## CuCoF7 (Imma, orthorhombic)
r²SCAN+U results
E_form: -1.67 eV per atom

## Be2(BO3)(OH)·H2O (Cc, monoclinic)
r²SCAN+rVV10 results
E_form: -2.16 eV per atom